Calculated properties

1. orthorhombic Cu3Sn(001) on top of orthorhombic CoAsS(120): r²SCAN+rVV10 with HSE06 band edges (remark: this method failed a lab check: a barrier's change between two metals on one substrate) electron barrier 0.82 eV, hole barrier 0.96 eV
2. PuFeF6 in P-1, no. 2: r²SCAN+U site moments (Fe) 3.72 μB, site moments (Pu) -3.80 μB
3. CaTe2O5 in P21/c, interstitial O, in the growth that favours it most: r²SCAN with HSE06 band edges formation energy with Fermi level in mid gap 1.02 eV
4. HoSH in P-6m2, no. 187, lattice fixed to that of HoSeH: LDA density of states within about 0.2 eV of the Fermi level 4.556 states/eV per atom, mean Fermi velocity 0.233 10⁵ m/s, spin polarisation near the Fermi level -98.79 %, largest spin moment on one atom 3.803 μB
5. SiSe in Cmc21, no. 36: r²SCAN+rVV10 electrons per atom (filled shells, Si 3p) 2.5, electrons per atom (filled shells, Se 4p) 4.4, band centre from the valence band top (filled shells, Se 4p) -3.46 eV
6. La2H4Se in R-3m, no. 166: r²SCAN shifted to the HSE06 gap refractive index at long wavelengths 2.48, electronic permittivity 6.15, refractive index at 589 nm 2.64, birefringence at long wavelengths 0.049, birefringence at 589 nm 0.060, Abbe number 12
7. Al3GaTe6 in P-1, no. 2, point defect Be_Al: the study of a defect (r²SCAN+rVV10, against HSE06's band edges, with one trapped carrier's self-interaction removed) defect's formation energy in mid-gap, under the growth that favours it 0.28 eV
8. AuIr2LiO6 in R3, no. 146: PBEsol density 10.60 g/cm³, mean distance to the nearest neighbour 1.979 Å, lattice constant a 5.247 Å, lattice constant c 13.48 Å, mean distance from the Au site to its 3 nearest neighbours 2.067 Å
9. In2MgTe4 in I-42m, no. 121: r²SCAN+rVV10 field gradient Vzz (Mg) 0.20 ×10²¹ V/m², field gradient's asymmetry (Mg) 0.00, quadrupole coupling size (Mg) 0.965 MHz, highest NQR line (Mg) 0.289 MHz, field gradient Vzz (In) -1.03 ×10²¹ V/m², field gradient's asymmetry (In) 0.00
10. Sn6NiY2 in Cmmm, no. 65: r2SCAN mean Bader charge (Y) 1.55 e, mean Bader charge (Ni) -0.53 e, mean Bader charge (Sn) -0.43 e
11. AlCo3Mn5Nb3 in P3m1, no. 156: r2SCAN elastic constant (C11) 271 GPa, elastic constant (C12) 71.2 GPa, elastic constant (C13) 71.2 GPa, elastic constant (C33) 320 GPa, elastic constant (C44) 75.4 GPa, elastic constant (C14) -0.1 GPa
12. PbSi7C2Ge6 in Imm2, no. 44, uniaxial [001] strain of +1.6%: r2SCAN volume 19.0 Å³/atom
13. PdSO4 in P42/m: r2SCAN formation energy -1.07 eV/atom
14. Al3Ti2Hf4C3 in C2/c, no. 15, neutral point defect V_C (site 1 of 2), supercell of 24 atoms: PBEsol density of states within about 0.4 eV of the Fermi level 0.469 states/eV per atom
15. AuInSb in P4/nmm: MACE-MPA-0 (machine-learned potential) shear modulus (Hill average) 4.86 GPa, Young's modulus (Hill average) 14.22 GPa, elastic constant C11 71.66 GPa, elastic constant C12 65.58 GPa, elastic constant C13 50.57 GPa, elastic constant C33 90.54 GPa
16. ZrHfSr2O6 in Fm-3m, no. 225: r2SCAN energy above hull 45 meV/atom, cohesive energy 6.85 eV/atom, density 6.36 g/cm³, formation energy with spin-orbit coupling -3.577 eV/atom
17. Ag3N5O6 in Cmc21, no. 36, mobile holes (h⁺): r²SCAN + spin-orbit coupling Seebeck coefficient at 300 K (doping 1e+18 per cm³) 696 μV/K, Seebeck coefficient at 300 K (doping 1e+19 per cm³) 498 μV/K, Seebeck coefficient at 300 K (doping 1e+20 per cm³) 303 μV/K, Seebeck coefficient at 300 K (doping 1e+21 per cm³) 122 μV/K
18. Ru2SrO6 in P-31m, no. 162: r2SCAN highest phonon frequency 661 cm-1, mean phonon frequency 359 cm-1, Debye temperature of the mean phonon frequency 689 K, widest phonon gap 91 cm-1, zero point energy 66.8 meV/atom, isochoric specific heat at 298 K 0.442 J/(g K)
19. TaCa2N3 (100) surface in Cmc21, no. 36, outermost layer Ca, subsurface N, from the bulk band edges: r2SCAN surface ionization energy 3.16 eV
20. Al2MnTe4 in I-42m, no. 121, applied [001]–[110] shear of +3.38%: PBEsol calculated band gap 0.61 eV
21. Mn3Mo2W2 in P6/mmm, no. 191, double counting: fixed, bands: pbesol, kelvin: 600: PBEsol+DMFT at 600 K with a fixed double counting magnetic ions' share of the states at the poorer edge of the gap by DMFT, taken as 0 if there is no gap or a wide band sets it 0.00 %
22. Zn15Ag2Zr2 in R-3m, no. 166: r2SCAN absorption of a small sphere in water (400 to 700 nm) 11 μm²/μm³, absorption of a small sphere in water (700 to 1350 nm) 5.2 μm²/μm³
23. NdSO5H in P21/c, no. 14, point defect O_i: r²SCAN with HSE06 band edges zero phonon line (electron capture at charge -1) 3.87 eV
24. Al5RhCa in P4/mmm, no. 123: SevenNet-l3i5 (machine-learned potential) volume 18.6 Å³/atom